Calculations on Ba3Pd2Ga9 (space group Immm) with r2SCAN yield a unscreened plasma energy of free electrons of 3.31 eV, a least unscreened plasma energy over polarisations of 3.03 eV, a lowest plasmon of 11.72 eV, a plasmonic quality −ε1/ε2 at 633 nm of 0.12, a sunlight absorbed by an opaque piece of 42 % and a daylight through a 10 nm film of 22 %.
With r2SCAN, we obtain for HfZr2N3 (space group P-3m1) a theoretical band gap with spin-orbit coupling of 0.00 eV.